PBEsol run on Sc₂Ni₂Ge [Immm], +3% biaxial (010) strain at constant perpendicular cell length finished: lowest optical-branch frequency at the BZ center (negative for an imaginary mode) = 107.9 1/cm
MEAM (force field) run on Cr₄Fe(010) [C2/m], 8.0 Å thick film finished: E_surf = 2.27 J/m^2
r²SCAN+rVV10 shifted to the HSE06 gap run on MnScInTe₃ [P2₁/m] finished: computed E_onset − Eg = 0.69 eV, direct absorption edge (α = 10 μm⁻¹) = 2.07 eV, optical absorption coefficient for vertical transitions at a wavelength of 589 nm = 12 per μm, ideal PCE at 0.5 μm absorber thickness (direct transitions only) = 14.6 %
r²SCAN+rVV10 run on Ni(111) on SnO2(110) (rutile structure) (remark: this method failed a lab check: a work of adhesion's change between two substrates) finished: ideal work of separation (W_sep) = 1.86 J/m^2, work of adhesion (capped at twice the metal surface energy) = 1.86 J/m^2, wetting angle = 104 deg
r2SCAN run on A15 Mo3Si [Pm-3n] finished: proportion of the positive part of the thermal expansion coefficient α at 300 K cancelled by phonons with Grüneisen parameter γ < 0, from the r2SCAN functional = 0.00 %, orientationally averaged coefficient of linear thermal expansion αL at 300 K from fully quasiharmonic r²SCAN calculations = 5.9 10⁻⁶/K, classical-limit thermal pressure coefficient (r2SCAN) = 4.95 MPa/K; vs experiment: linear thermal expansion coefficient 7.11 10⁻⁶/K (cubic)
r2SCAN run on stannite Cu2CdGeSe4 [I-42m], (110) surface, slab: large finished: adsorption energy E_ads of H at the r2SCAN level = 0.207 eV
r2SCAN run on PdAu₂Ga₆ [Immm] finished: unscreened intraband plasma energy = 7.51 eV, smallest principal Drude plasma energy ħω_p = 7.42 eV, lowest plasmon energy = 14.65 eV, quasi-static Q_LSPR (−ε1/ε2) at 633 nm = 0.55, total solar absorptance of an opaque surface = 26 %, daylight transmittance of a 10 nm film = 24 %
r2SCAN run on Sr₃Sn₅(110) [Cmcm] finished: E_surf = 0.51 J/m^2
r²SCAN+rVV10 run on double-layer PtSeS (remark: this method failed a lab check: work of separation) finished: interfacial work of separation = 0.34 J/m^2
r2SCAN run on Zr₂Mn₃Al [P6₃/mmc] finished: E_form = -0.29 eV per atom
r²SCAN + spin-orbit coupling run on Ti₂O(PO₄)₂ [P1̄], electrons in the conduction band (remark: The electrons are so heavy that they may hop rather than move in bands, which the calculation assumes) finished: S (900 K, doping 1e+18 cm⁻³) = -889 μV K⁻¹, S (900 K, doping 1e+19 cm⁻³) = -691 μV K⁻¹, S (900 K, doping 1e+20 cm⁻³) = -493 μV K⁻¹, S (900 K, doping 1e+21 cm⁻³) = -294 μV K⁻¹
r2SCAN run on Rh₈Zn₅B₄ [Cmmm] finished: reflectivity at 450 nm = 44 %, reflectivity at 550 nm = 49 %, reflectivity at 633 nm = 51 %, reflectivity at 650 nm = 52 %
HSEsol run on MoNi2 [Fd-3m] (remark: doubtful: a missing or small moment may come from starting with too little spin, or none; without LO-TO splitting) finished: highest Γ-point phonon frequency = 427 1/cm
PBEsol run on Mg₂Cd₃S₅ [I4̄m2] finished: C33 = 69.96 GPa, C44 = 26.39 GPa, VRH Poisson's ratio = 0.365, longitudinal sound speed in the polycrystalline material = 4.674 km s⁻¹, transverse wave speed cT in a polycrystalline solid = 2.155 km s⁻¹, ΘD (elastic) = 251.3 K
HSE06 + spin-orbit coupling run on PbTi2O6 [C2/m], electrons finished: maximum S²σ/τ at 300 K for abs(S) ≥ 100 μV/K = 4.1 ×10¹⁰ W/(m K² s)
r2SCAN run on Sc₂HfZnN [P4/mmm] finished: bulk modulus B0 = 131 GPa
PBEsol run on Ni₅Ga₂Sb [I4/mmm] finished: bulk modulus B0 = 182 GPa
HSE06 run on Cu₂SiS₃ [Cmc2₁], V_S, Wyckoff position 8b at (0.16, 0.18, 0.38) (remark: further charges may be stable) finished: transition level (0/-2) above Ev = 1.77 eV, transition level (0/-2) below Ec = 0.69 eV
CHGNet 0.3.0+D3(BJ) (machine-learned potential) run on krypton [Pm3̄n] finished: average volume per atom = 53.6 Å3/atom
r2SCAN run on Fe4Zn [R-3m], (01-15) surface finished: E_surf = 2.16 J/m^2
r2SCAN run on V₂OSe₂ [I4/mmm] finished: bulk modulus B0 = 37 GPa
r²SCAN+rVV10 run on magnesium indium telluride [I4̄] finished: shear modulus of elasticity = 14.4 GPa, Young's modulus = 36.7 GPa, Poisson's coefficient ν = 0.28, ρ_calc = 5.15 g/cc, bulk modulus of elasticity = 27.5 GPa, universal anisotropy index A^U = 1.0; vs experiment: MgIn2Te4 (β-Cu2HgI4 type, I-42m): density 5.39 g/cm³
r2SCAN run on Sc₄Ru₃Ir [I4/mmm] finished: real permittivity ε′ at 633 nm = 4.2, dielectric loss factor ε″ at 633 nm wavelength = 10
r²SCAN+rVV10 run on Cs₂NaCmCl₆ [Fm3̄m] finished: E above hull = 0.0 meV per atom, atomization energy per atom = 3.94 eV per atom, ρ_calc = 4.00 g/cc, total magnetic moment = 7 μB per formula unit, formation enthalpy with spin-orbit coupling = -2.466 eV per atom
HSE06 run on ScAg₃Al₂ [P6₃/mmc], Nb_Sc, 1-in-6 replacement finished: mean density of states in a window of roughly ±0.4 eV centred on EF = 0.351 states/eV per atom
r²SCAN + spin-orbit coupling run on In₂GeS₄ [C2/m], valence-band holes (remark: The undoped crystal's own electrons and holes change the coefficient by 10 μV/K or more up to 10¹⁹ per cm³ at 900 K, and the second set's often at heavier doping and lower temperature too. Those values hang on the gap, and on giving electrons and holes the same relaxation time. r2SCAN usually makes a gap too narrow. HSE06 gives these bands a gap of 1.15 eV) finished: largest ratio of power factor to scattering time at 300 K = 17 ×10¹⁰ W/(m K² s), largest ratio of power factor to scattering time at 600 K = 41 ×10¹⁰ W/(m K² s), largest ratio of power factor to scattering time at 900 K = 64 ×10¹⁰ W/(m K² s)
r2SCAN run on Mo3Ir on amorphous HfSiO4 (remark: a learned potential made the glass; this method failed a lab check: effective work function on HfO₂) finished: eWF = 4.299 eV
r²SCAN+rVV10 run on glassy As₁₆Te₆Se₇₈ (remark: a learned potential made the glass) finished: density d = 4.42 g/cc
r²SCAN+rVV10 run on niobium oxide dibromide [C2] finished: principal EFG component Vzz at the Nb site = -18.0 ×10²¹ V/m², asymmetry parameter η of the Nb EFG tensor = 0.15, Nb quadrupolar coupling magnitude = 140 MHz, highest Nb NQR frequency = 23.2 MHz, principal EFG component Vzz at the O site = -2.43 ×10²¹ V/m², asymmetry parameter η of the O EFG tensor = 0.13
PET-OMat-S (machine-learned potential) run on Zn3STe2 [P3m1] finished: average volume per atom = 26.4 Å3/atom
PBEsol run on NpSi₃ [P4/mmm], +2.4% biaxial (001) strain at constant perpendicular cell length finished: computed Eg = 0.00 eV
r²SCAN with HSE06 band edges run on BaWTeO₅F₂ [P2₁/c], O_F, atomic position 4e: 0.42, 0.03, 0.6 finished: emission FWHM at 300 K for electron capture in charge state 0 = 0.79 eV